DFT results

| Compound | Symmetry | Theory | Hole Fermi surface complexity factor (HSE06) | HSE06 hole effective mass along the lightest direction [mₑ] | Largest eigenvalue of the HSE06 hole effective mass tensor [mₑ] | Minimum vertical separation between the two highest valence bands near the VBM (HSE06) [eV] | Assured HSE06 complexity factor for holes | Assured hole density-of-states effective mass (HSE06) [mₑ] |
|---|---|---|---|---|---|---|---|---|
| GeSi2As3 | C2/m | HSE06 | 5.3 | 0.25 | 8.31 | 0.39 | 4.7 | 1.46 |